formula & symmetry & case & functional & D(E) averaged from about 0.2 eV below to about 0.2 eV above EF [states/eV per atom] & arithmetic mean of the Voigt and Reuss shear moduli [GPa] & polycrystalline Young's modulus (Hill) [GPa] & Poisson's ratio from the Hill-averaged bulk and shear moduli & longitudinal wave speed cL in a polycrystal [km s⁻¹] & transverse acoustic velocity vT in polycrystalline form [km s⁻¹] \\
\hline
Ag4Bi & C2/m & on the lattice of Ag4Sn & r2SCAN & 0.249 & 24.89 & 69.83 & 0.403 & 3.642 & 1.470 \\